Computed values

ordered Mg$_{0.2}$Zn$_{0.8}$O [#84] / r2SCAN+rVV10 / unit cell volume (40 atoms) 490.0 Å³